{"compound": "BaCu2Ge2", "space_group": "I4/mmm", "method": "r2SCAN meta-GGA", "germanium 4p occupation number per atom": 3.4, "occupied Ge 4p band center relative to the Fermi level [eV]": -2.51}
{"compound": "KV2Br6", "space_group": "P-31m", "system": "spins ferromagnetic", "method": "DFT (PBEsol)", "average volume per atom [Å^3/atom]": 30.5}